Simulation summary

## ZrMnIn5 (space group P4/mmm)
r2SCAN meta-GGA results
5p-projected electron count per In site in the occupied bands: 2.1
barycentre of the filled part of the In 5p band referenced to the Fermi energy: -3.52 eV

## Rb2LiBiF6 (space group Fm-3m)
r2SCAN meta-GGA results
2p-projected electron count per F site in the occupied bands: 5.7
occupied F 2p band center relative to the valence band maximum: -2.66 eV

## As1 Ge2 Te6 (space group #15)
r2SCAN+rVV10 results
4p-projected electron count per As site in the occupied bands: 3.1
barycentre of the filled part of the As 4p band referenced to the Fermi energy: -4.02 eV
5s-projected electron count per Te site in the occupied bands: 1.9
barycentre of the filled part of the Te 5s band referenced to the Fermi energy: -11.19 eV
5p-projected electron count per Te site in the occupied bands: 4.0
barycentre of the filled part of the Te 5p band referenced to the Fermi energy: -2.86 eV

## B1 Pd3 Sr1 (space group #221)
r2SCAN meta-GGA results
4d-projected electron count per Pd site in the occupied bands: 9.4
barycentre of the filled part of the Pd 4d band referenced to the Fermi energy: -3.43 eV
2p-projected electron count per B site in the occupied bands: 2.6
barycentre of the filled part of the B 2p band referenced to the Fermi energy: -4.09 eV